We ran r²SCAN on PtNi3La4 (space group Pmm2) and found that its reflectance at 450 nm is 51 %, its reflectance at 550 nm is 56 %, its reflectance at 633 nm is 57 % and its reflectance at 650 nm is 57 %.
We ran r²SCAN on the neutral point defect V_Ru in Ru3Th7 (space group P63mc) (at the Ru-rich extreme) and found that its formation energy before geometry optimization is 2.32 eV and its ΔM_tot is 0.0 Bohr magnetons.
When Sn3In4O12 (space group P1) (T = 300 K) is calculated with r²SCAN, the a-axis lattice thermal conductivity is 3.3 W m⁻¹ K⁻¹, the lattice thermal conductivity along [010] is 3.2 W m⁻¹ K⁻¹ and the lattice thermal conductivity along the c axis is 3.3 W m⁻¹ K⁻¹.
When O-terminated diamond (001) with a TaNi3 overlayer is calculated with r²SCAN, the interfacial energy is -2.38 J m-2.
When V3SiC (space group Cmcm) is calculated with r²SCAN, the elastic stiffness C44 is 105 GPa, the elastic stiffness C55 is 159 GPa and the elastic stiffness C66 is 183 GPa.
When AlCo2 (space group Cmmm) is calculated with r²SCAN, the bulk elastic modulus is 186 GPa.
When HfHgF6 (space group Fm-3m) is calculated with r²SCAN, the CBM effective mass is 0.73 m0.
We ran r²SCAN on PtCoFe2N (space group P4/mmm) and found that its average interband contribution to Im(ε) in the 800–2500 nm range is 31.
We ran r2SCAN+rVV10 with HSE06 band edges on MoTe2 (001) (P21/m)/AlN (0001)A (P63mc) (remark: this method failed a lab check: a barrier's change between two metals on one substrate) and found that its n-type Schottky barrier height is 2.15 eV and its p-type Schottky barrier height is 3.49 eV.
We ran r²SCAN on PtRuO4 (space group Cmmm) and found that its d(log moment)/d(log volume) is 0.71 and its bulk modulus (K) is 260 GPa.
When mobile holes (h⁺) in ZnCuYAs2 (space group P3m1) is calculated with HSE06 + SOC, the Seebeck coefficient S at T = 300 K and doping concentration 1e+18 cm⁻³ is 308 μV/K, the Seebeck coefficient S at T = 300 K and doping concentration 1e+19 cm⁻³ is 155 μV/K and the Seebeck coefficient S at T = 300 K and doping concentration 1e+20 cm⁻³ is 68 μV/K.
We ran r²SCAN on Ga2Cu2HfMg (space group P-3m1) and found that its resistivity ρ at 300 K is 13.2 μΩ-cm.
We ran r2SCAN+rVV10 on C16H16N4OS (space group P-1) and found that its E above hull is 226 meV per atom, its crystal binding energy relative to isolated atoms is 4.94 eV atom⁻¹ and its theoretical density is 1.40 g cm⁻³.
We ran r²SCAN on Au4Cu5Ta (space group P4/mmm) and found that its free-carrier plasma frequency is 5.01 eV, its root mean square (RMS) electron velocity on the Fermi surface is 6.26 ×10⁵ m/s, its product of electrical resistivity ρ and carrier mean free path λ is 12.8 ×10⁻¹⁶ Ω m², its minimum plasma energy ħω_p is 3.17 eV, its ωp,max is 5.71 eV and its resistivity–mean free path product along the best axis is 9.79 ×10⁻¹⁶ Ω m².
We ran r²SCAN on RhFe3 (space group P4/mmm) and found that its average interband contribution to Im(ε) in the 800–2500 nm range is 35.
When mobile holes (h⁺) in In8Ba8O19 (space group Cm) is calculated with r2SCAN + SOC (remark: The holes are so heavy that they may hop rather than move in bands, which the calculation assumes), the Seebeck coefficient S at T = 300 K and doping concentration 1e+18 cm⁻³ is 689 μV/K, the Seebeck coefficient S at T = 300 K and doping concentration 1e+19 cm⁻³ is 490 μV/K, the Seebeck coefficient S at T = 300 K and doping concentration 1e+20 cm⁻³ is 293 μV/K and the Seebeck coefficient S at T = 300 K and doping concentration 1e+21 cm⁻³ is 97 μV/K.
We ran HSE on Ti8CN (space group Fm-3m) and found that its formation energy from the elements is -0.56 eV atom⁻¹.
We ran PBEsol+DMFT on the (110) facet of full-Heusler SnRu2Mn (4.3 Å slab) (remark: not the ground state) and found that its largest paramagnetic-state d-shell local moment at long times is 3.802 Bohr magnetons and its maximum instantaneous local moment of a d shell is 3.928 Bohr magnetons.
When AlZr3O (space group Cmcm) is calculated with r²SCAN, the theoretical density is 6.10 g cm⁻³, the ΔE vs. competing phases is 3 meV per atom, the crystal binding energy relative to isolated atoms is 6.12 eV atom⁻¹ and the N(EF) is 0.48 per eV per atom.
We ran r²SCAN on Sr2Zn2O2TeS (space group P3m1) and found that its square root of the c-axis mean-square displacement (MSD) of Te at 298 K is 0.102 Å, its rms vibrational amplitude of tellurium in a direction perpendicular to c at 298 K is 0.098 Å, its square root of the c-axis mean-square displacement (MSD) of S at 298 K is 0.099 Å and its rms vibrational amplitude of sulfur in a direction perpendicular to c at 298 K is 0.093 Å.
When La2ReO5 (space group I4/m) is calculated with DD-r2SCANH with spin-orbit coupling, the calculated band gap is 2.57 eV.
We ran r2SCAN+rVV10 on ThAg2Rb2Te4 (space group C2/m) and found that its E above hull is 0.0 meV per atom, its crystal binding energy relative to isolated atoms is 3.76 eV atom⁻¹, its theoretical density is 6.16 g cm⁻³ and its formation energy with SOC is -1.051 eV atom⁻¹.
When Zn3Li10Ge4O16 (space group P1) is calculated with r²SCAN, the n(Zn 3d) per atom summed over filled states is 9.9, the zinc 3d band centre (filled states only, valence band top at zero) is -3.86 eV, the n(Ge 4s) per atom summed over filled states is 0.5, the germanium 4s band centre (filled states only, valence band top at zero) is -6.48 eV, the n(Ge 4p) per atom summed over filled states is 1.0 and the germanium 4p band centre (filled states only, valence band top at zero) is -3.52 eV.
When CdMgS2 (space group P3m1) is calculated with r²SCAN (remark: signs depend on the cell's orientation), the ionic part of the EO coefficient r22 is 0.79 pm/V, the ionic part of the EO coefficient r13 is -0.33 pm/V, the ionic part of the EO coefficient r33 is -0.30 pm/V and the ionic part of the EO coefficient r51 is -0.23 pm/V.
When PtIr3Nb4 (space group P2/m) is calculated with r²SCAN (remark: metallic, and in good metals electrons carry most of the heat), the B/G is 2.40, the longitudinal wave velocity is 5.27 km s⁻¹, the vt is 2.73 km s⁻¹, the mean sound velocity vm is 3.05 km s⁻¹, the Debye temp. is 361 K and the minimum lattice thermal conductivity is 0.94 W m⁻¹ K⁻¹.
We ran r2SCAN+rVV10 on struvite-type RbMgAsO4·6H2O (remark: has imaginary modes) and found that its frequency of the most unstable phonon mode is -31 cm^-1, its highest phonon frequency ω_max is 3559 cm^-1 and its zone-center wavenumber νLO of the highest longitudinal mode is 3559 cm^-1.
When Ge3Si2C (space group P3m1) is calculated with r²SCAN, the a-axis length is 3.693 Å and the lattice constant c is 18.49 Å.
When the point defect B_Si in a-SiO2 (site-averaged) is calculated with HSE (remark: this method missed its lab check; a learned potential made the glass; HSE06 spreads holes too much in silica), the vertical transition level (0 → -1) relative to the valence band maximum is 4.74 eV, the Ec − E_vert(0→-1) is 2.76 eV, the vertical transition level (-1 → 0) relative to the valence band maximum is 0.85 eV and the Ec − E_vert(-1→0) is 6.64 eV.
When Al2FeMn (space group Cmmm) is calculated with r²SCAN, the imaginary part of the interband dielectric function at 0.5 eV is 66, the imaginary part of the interband dielectric function at 0.75 eV is 37, the imaginary part of the interband dielectric function at 1 eV is 30, the imaginary part of the interband dielectric function at 1.25 eV is 26, the imaginary part of the interband dielectric function at 1.5 eV is 26 and the imaginary part of the interband dielectric function at 2 eV is 21.
When Ru3CoLa4Si4 (space group P-4m2) is calculated with r²SCAN, the Fermi-level DOS projected onto La 5d orbitals (per eV per La atom) is 1.03, the Fermi-level DOS projected onto La 4f orbitals (per eV per La atom) is 0.074, the Fermi-level DOS projected onto Co 3d orbitals (per eV per Co atom) is 0.33, the Fermi-level DOS projected onto Ru 4d orbitals (per eV per Ru atom) is 0.44 and the Fermi-level DOS projected onto Si 3p orbitals (per eV per Si atom) is 0.22.
When LaScAgGa (space group F-43m) is calculated with r²SCAN (remark: metallic, and in good metals electrons carry most of the heat), the B/G is 3.16, the longitudinal wave velocity is 3.90 km s⁻¹, the vt is 1.84 km s⁻¹, the mean sound velocity vm is 2.07 km s⁻¹, the Debye temp. is 215 K and the minimum lattice thermal conductivity is 0.51 W m⁻¹ K⁻¹.
When La2O2Te (space group I4/mmm) is calculated with r²SCAN, the dimensionless Fröhlich hole–phonon coupling constant is 2.15, the Eb (hole polaron) is 81 meV, the polaron mass for holes is 1.1 m0 and the ⟨ħω_LO⟩ is 37 meV.